First-principles data

When MnPu2N3 (Immm) is calculated with PBEsol, harmonic, the top of the phonon spectrum by PBEsol is 839 cm⁻¹, the most imaginary phonon (negative, or 0 if there is none) by PBEsol is 0 cm⁻¹, the lowest optical phonon at Γ (negative if imaginary) by PBEsol is 99 cm⁻¹ and the harmonic heat capacity at 298 K by PBEsol is 123.0 J/(mol K).
When CLYC (Cs2LiYCl6) is calculated with PBEsol, harmonic, the top of the phonon spectrum by PBEsol is 300 cm⁻¹, the most imaginary phonon (negative, or 0 if there is none) by PBEsol is 0 cm⁻¹, the lowest optical phonon at Γ (negative if imaginary) by PBEsol is 43 cm⁻¹, the harmonic heat capacity at 298 K by PBEsol is 239 J/(mol K) and the frequency of the octahedra's tilt by PBEsol (negative if imaginary) is 43 cm⁻¹.
When ilmenite-type NiMnO3 is calculated with PBEsol, harmonic, the top of the phonon spectrum by PBEsol is 647 cm⁻¹, the most imaginary phonon (negative, or 0 if there is none) by PBEsol is 0 cm⁻¹, the lowest optical phonon at Γ (negative if imaginary) by PBEsol is 197 cm⁻¹ and the harmonic heat capacity at 298 K by PBEsol is 90.5 J/(mol K).
As measured, NaHF2 (R-3m) has a heat capacity of 75 J/(mol K) (298 K). We ran PBEsol, harmonic on NaHF2 (Pnnm) and found that its top of the phonon spectrum by PBEsol is 2090 cm⁻¹, its most imaginary phonon (negative, or 0 if there is none) by PBEsol is 0 cm⁻¹, its lowest optical phonon at Γ (negative if imaginary) by PBEsol is 76 cm⁻¹ and its harmonic heat capacity at 298 K by PBEsol is 68.4 J/(mol K).
We ran PBEsol, harmonic on ThSbTe (P4/nmm) and found that its top of the phonon spectrum by PBEsol is 155 cm⁻¹, its most imaginary phonon (negative, or 0 if there is none) by PBEsol is 0 cm⁻¹, its lowest optical phonon at Γ (negative if imaginary) by PBEsol is 53 cm⁻¹, its harmonic heat capacity at 298 K by PBEsol is 73.2 J/(mol K), its mean frequency of Te's vibrations by PBEsol is 106 cm⁻¹ and its root-mean-square displacement of Te along one axis at 298 K by PBEsol is 0.087 Å.
When GdGeSbO6 (P312, no. 149) is calculated with PBEsol, harmonic, the top of the phonon spectrum by PBEsol is 708 cm⁻¹, the most imaginary phonon (negative, or 0 if there is none) by PBEsol is 0 cm⁻¹, the lowest optical phonon at Γ (negative if imaginary) by PBEsol is 131 cm⁻¹ and the harmonic heat capacity at 298 K by PBEsol is 168.3 J/(mol K).